Computed values

Compound; Symmetry; System; Functional; Remark; Result
tetragonal NbSiP; P4/nmm; -; r2SCAN meta-GGA; -; "nearest-neighbour Si–Si distance 2.42 angstrom; d_NN(Nb–P) 2.62 angstrom"
C4H16Fe3N4Se4; C2/c; -; HSE06 hybrid DFT; -; calculated energy band gap 2.21 eV
rhombohedral Sc₄Rh₂PdZn; R3̄m; neutral rhodium-on-palladium antisite defect, 32-atom supercell, elemental reference states; rev-vdW-DF2; doubtful: it includes the strain energy of another functional's geometry; formation energy -0.25 eV
P-4m2 Si3Ge(112) [diamond structure (110)] on Pbca HfO2(010); -; -; r²SCAN+rVV10; -; "separation work 1.85 J/m^2; minimum distance across the interface d_min 1.71 angstrom; dipole-induced potential shift at the interface 1.48 eV"
MgZnSeS; R3m; Se vacancy; DD-RSH-CAM; -; "trap level E_t − E_v (0/2+) 2.26 eV; trap depth E_c − E_t (0/2+) 1.61 eV; trap level E_t − E_v (−/0) 3.41 eV; trap depth E_c − E_t (−/0) 0.45 eV; trap level E_t − E_v (2−/−) 3.55 eV; trap depth E_c − E_t (2−/−) 0.31 eV"
hexagonal Ta₆GeSi₂; P6̄2m; -; HSE06 hybrid DFT; -; formation energy per atom -0.42 eV atom⁻¹
Ga5Al2N5As2; Cm; -; r2SCAN meta-GGA; -; mean density of states in a window of roughly ±0.4 eV centred on E_F 0.046 states/eV per atom
triclinic SrBiVO₅; P1̄; temp. 300 K; r2SCAN meta-GGA; -; "size of cubic forces relative to harmonic forces in per cent for classical thermal motion 15; four-phonon share of heat-carrying phonon scattering in per cent 11; Wigner coherence term as a percentage of total κ_L 11"